## Ag5Hf2 in #139
DFT (r2SCAN) results
unit cell volume: 261.9 Å³
number of atoms in the cell: 14

## NaTl-type GaLi
DFT-LDA results
unit cell volume (16 atoms): 224.4 Å³
volume per atom: 14.03 Å³

## Al2InScO6 in #146
MACE-MPA-0 (machine-learned potential) results
unit cell volume (hexagonal axes): 317.9 Å³
number of atoms in the cell: 30
volume per atom: 10.60 Å³

## Th2NAsO in P3m1
r2SCAN+D3(BJ)-ATM results
unit cell volume: 98.99 Å³
number of atoms in the cell: 5

## SnRh2Ba in #194
hybrid DFT (HSE06) results
unit cell volume: 195.8 Å³
number of formula units Z: 2

## InGaTe2 in R3m
DFT (r2SCAN) results
unit cell volume (hexagonal axes, 12 atoms): 414.4 Å³
volume per atom: 34.53 Å³

## 1T-HfS2 in #164
r2SCAN+D3(BJ) results
unit cell volume: 66.55 Å³
number of atoms in the cell: 3

## AlLa3CaSi5 in #38
DFT (r2SCAN) results
unit cell volume (Z = 2): 468.2 Å³
volume per atom: 23.41 Å³